Calculated properties

crystal, theory, remark, electronic dielectric constant, static dielectric constant
amorphous Si0.92Ca0.08O0.33N1.06, r2SCAN+rVV10, a learned potential made the glass, 3.71, 8.70
amorphous Ti33Pb28Nb20Si19 oxide, r2SCAN+rVV10, a learned potential made the glass; the cells have voids, 4.26, 19.7
amorphous Zn71Ge15W14 oxide, r2SCAN+rVV10, a learned potential made the glass, 3.86, 13.1
amorphous Ge73Ga18Ta9 oxide, r2SCAN+rVV10, a learned potential made the glass, 2.88, 7.46
amorphous Si0.31C0.51H0.18 (mass density 2.512 g cm⁻³), r2SCAN+rVV10, a learned potential made the glass, 6.99, 9.71
"amorphous Al2O3-Na2O-SiO2 (23.6 mol% Na2O and 18.2 mol% SiO2, balance Al2O3)", r2SCAN+rVV10, a learned potential made the glass, 2.53, 7.30
amorphous Zr77Ge5Te18 oxide, r2SCAN+rVV10, a learned potential made the glass, 4.50, 21.7
amorphous Te42As29Ge16Si13, r2SCAN+rVV10, a learned potential made the glass, 12.3, 19.5
amorphous Se55As28Ge17, r2SCAN+rVV10, a learned potential made the glass, 7.74, 11.5
amorphous Ga0.65In0.27Zn0.08O1.46, r2SCAN+rVV10, a learned potential made the glass, 3.89, 14.6
"amorphous SrO-Ta2O5-ZrO2 (35.5 mol% ZrO2 and 18.3 mol% Ta2O5, balance SrO)", r2SCAN+rVV10, a learned potential made the glass, 3.76, 16.8
"amorphous Nb2O5-TiO2 (47.3 mol% TiO2, balance Nb2O5)", r2SCAN+rVV10, a learned potential made the glass, 4.84, 28.1
amorphous Al0.7Si0.3O0.66N0.66, r2SCAN+rVV10, a learned potential made the glass, 3.45, 8.78
amorphous Si0.68Ca0.32O0.52N0.78, r2SCAN+rVV10, a learned potential made the glass, 3.51, 10.4
amorphous Si95Al5 oxide, r2SCAN+rVV10, a learned potential made the glass; the cells have voids, 2.16, 3.89
amorphous Si0.31C0.43H0.26 (mass density 2.373 g cm⁻³), r2SCAN+rVV10, a learned potential made the glass, 6.02, 8.71
amorphous BaO-doped SiO2 (11 mol% BaO), r2SCAN+rVV10, a learned potential made the glass, 2.33, 5.43
amorphous Sn69In22Ga9 oxide, r2SCAN+rVV10, a learned potential made the glass, 4.34, 15.2
amorphous Ta52Ba19Ti17W12 oxide, r2SCAN+rVV10, a learned potential made the glass, 3.98, 17.7
amorphous Nb67La33 oxide, r2SCAN+rVV10, a learned potential made the glass, 4.40, 24.0
amorphous Si0.77Zr0.23O2, r2SCAN+rVV10, a learned potential made the glass, 2.58, 6.15
"amorphous Ga2O3/Al2O3/In2O3-doped SnO2 (8.3 mol% Ga2O3, 5.4 mol% Al2O3 and 5.4 mol% In2O3)", r2SCAN+rVV10, a learned potential made the glass, 4.11, 14.2
amorphous Li2O-doped SiO2 (11.7 mol% Li2O), r2SCAN+rVV10, a learned potential made the glass, 2.24, 4.93
amorphous Si0.66Zr0.19Mg0.15O1.02N0.55, r2SCAN+rVV10, a learned potential made the glass, 3.50, 9.81
amorphous Ti65Ga13La12Hf10 oxide, r2SCAN+rVV10, a learned potential made the glass, 4.99, 28.1
"amorphous In2O3-SnO2-MgO-SiO2 (27.8 mol% SnO2, 26.4 mol% MgO and 6.9 mol% SiO2, balance In2O3)", r2SCAN+rVV10, a learned potential made the glass, 4.05, 14.5
amorphous Hf0.5Al0.25La0.25O1.48N0.18, r2SCAN+rVV10, a learned potential made the glass, 4.28, 20.5
amorphous Sc0.4O0.6, r2SCAN+rVV10, a learned potential made the glass, 4.31, 20.2
amorphous Hf0.38Zr0.29La0.21Mg0.12O0.89N0.59, r2SCAN+rVV10, a learned potential made the glass, 5.42, 24.9
amorphous Al41Si35Ba24 oxide, r2SCAN+rVV10, a learned potential made the glass, 2.64, 8.72
amorphous Si53Ca23B16Y8 oxynitride with 39% N, r2SCAN+rVV10, a learned potential made the glass, 3.19, 9.59
amorphous GeO2/SiO2-doped ZnO (13 mol% GeO2 and 10 mol% SiO2), r2SCAN+rVV10, a learned potential made the glass, 3.68, 11.5